| Crystal | Space group | System | Theory | Remark | Result |
|---|---|---|---|---|---|
| Cr<sub>2</sub>Fe<sub>5</sub>Pd<sub>3</sub> | P2/m, monoclinic | +2.25% shear strain between [001] and [010] | PBEsol+DMFT | doubtful: the cells may differ in a second way, such as a distortion that only some of them made, so their differences needn't come from the stated change | largest lasting moment of a d shell in the paramagnet 2.725 μB; largest instantaneous moment of a d shell 3.235 μB |
| ordered Fe<sub>2</sub>NiAl<sub>0.5</sub>Ga<sub>0.5</sub> | P-4m2, tetragonal | - | PBEsol+DMFT | - | largest lasting moment of a d shell in the paramagnet 2.408 μB; largest instantaneous moment of a d shell 2.667 μB |
| CoCu<sub>3</sub> | I4/mmm, tetragonal | - | PBEsol+DMFT | - | largest lasting moment of a d shell in the paramagnet 1.349 μB; largest instantaneous moment of a d shell 1.716 μB; mass enhancement of the quasiparticles 5.171 |
| orthorhombic Ti<sub>3</sub>Sn | - | - | PBEsol+DMFT | - | largest lasting moment of a d shell in the paramagnet 0.257 μB; largest instantaneous moment of a d shell 1.693 μB; mass enhancement of the quasiparticles 1.302 |
| Ti<sub>6</sub>GaC | R-3, rhombohedral | - | PBEsol+DMFT | - | largest lasting moment of a d shell in the paramagnet 0.180 μB; largest instantaneous moment of a d shell 1.641 μB; mass enhancement of the quasiparticles 1.248 |
| Mn<sub>8</sub>InCo<sub>15</sub>Si<sub>8</sub> | F-43m, cubic | - | PBEsol+DMFT | - | largest lasting moment of a d shell in the paramagnet 3.334 μB; largest instantaneous moment of a d shell 3.528 μB |
| CrCo<sub>2</sub>Ga Heusler alloy | - | Si<sub>Ga</sub> center, 1 in 8 | PBEsol+DMFT | - | largest lasting moment of a d shell in the paramagnet 2.730 μB; largest instantaneous moment of a d shell 3.168 μB |
| SrCu<sub>2</sub>O<sub>3</sub> | Cmmm, orthorhombic | +1.2% shear strain between [001] and [010] | PBEsol+DMFT | - | largest lasting moment of a d shell in the paramagnet 0.796 μB; largest instantaneous moment of a d shell 0.921 μB |
| Y8Fe | P-62m | - | PBEsol+DMFT | - | largest lasting moment of a d shell in the paramagnet 0.767 μB; largest instantaneous moment of a d shell 1.886 μB; mass enhancement of the quasiparticles 1.250 |
| NiAg8 | I4/mmm | - | PBEsol+DMFT | - | largest lasting moment of a d shell in the paramagnet 0.436 μB; largest instantaneous moment of a d shell 0.986 μB; mass enhancement of the quasiparticles 1.679 |
| VSiGe | P3<sub>2</sub>12, trigonal | - | PBEsol+DMFT | - | largest lasting moment of a d shell in the paramagnet 0.265 μB; largest instantaneous moment of a d shell 1.864 μB; mass enhancement of the quasiparticles 1.253 |
| Co3AgSn3 | Cm | - | PBEsol+DMFT | - | largest lasting moment of a d shell in the paramagnet 0.422 μB; largest instantaneous moment of a d shell 1.451 μB; mass enhancement of the quasiparticles 1.594 |
| Ti3Cd2 | R-3m | on the lattice of Ti3Al2 | PBEsol+DMFT | - | largest lasting moment of a d shell in the paramagnet 0.500 μB; largest instantaneous moment of a d shell 1.782 μB; mass enhancement of the quasiparticles 1.436 |
| MoV<sub>2</sub> | Fd-3m, cubic | - | PBEsol+DMFT | - | largest lasting moment of a d shell in the paramagnet 0.096 μB; largest instantaneous moment of a d shell 1.863 μB; mass enhancement of the quasiparticles 1.206 |
| TiCoNiZn | F-43m, cubic | - | PBEsol+DMFT | - | largest lasting moment of a d shell in the paramagnet 0.343 μB; largest instantaneous moment of a d shell 1.629 μB; mass enhancement of the quasiparticles 1.463 |
| RuRhPt<sub>2</sub>Al<sub>4</sub>(110) | P4mm, tetragonal | 4.3 Å film | PBEsol+DMFT | - | largest lasting moment of a d shell in the paramagnet 0.228 μB; largest instantaneous moment of a d shell 1.432 μB; mass enhancement of the quasiparticles 1.120 |
| MgLaNi2P2 | P-3m1 | (11-20) surface, 7.9 Å film | PBEsol+DMFT | - | largest lasting moment of a d shell in the paramagnet 0.103 μB; largest instantaneous moment of a d shell 0.947 μB; mass enhancement of the quasiparticles 1.240 |
| ordered CrSb<sub>0.25</sub>P<sub>1.75</sub> | P1, triclinic | - | PBEsol+DMFT | - | largest lasting moment of a d shell in the paramagnet 0.249 μB; largest instantaneous moment of a d shell 1.902 μB; mass enhancement of the quasiparticles 1.219 |
| LaRuGe | P4/nmm, tetragonal | - | PBEsol+DMFT | - | largest lasting moment of a d shell in the paramagnet 0.069 μB; largest instantaneous moment of a d shell 1.483 μB; mass enhancement of the quasiparticles 1.055 |
| Mn8CN | Fm-3m | - | PBEsol+DMFT | - | largest lasting moment of a d shell in the paramagnet 3.904 μB; largest instantaneous moment of a d shell 3.990 μB |
| CuRhI<sub>6</sub> | C2/m, monoclinic | - | PBEsol+DMFT | - | largest lasting moment of a d shell in the paramagnet 0.050 μB; largest instantaneous moment of a d shell 1.168 μB; mass enhancement of the quasiparticles 1.013 |
| CrPd<sub>4</sub>Au<sub>4</sub> | I4/mmm, tetragonal | - | PBEsol+DMFT | not the ground state | largest lasting moment of a d shell in the paramagnet 4.400 μB; largest instantaneous moment of a d shell 4.476 μB |
| CrCl<sub>3</sub> | Pm-3m, cubic | - | PBEsol+DMFT | - | largest lasting moment of a d shell in the paramagnet 4.854 μB; largest instantaneous moment of a d shell 4.870 μB |
| MnCo3 | P-6m2 | - | PBEsol+DMFT | - | largest lasting moment of a d shell in the paramagnet 0.564 μB; largest instantaneous moment of a d shell 2.121 μB; mass enhancement of the quasiparticles 1.736 |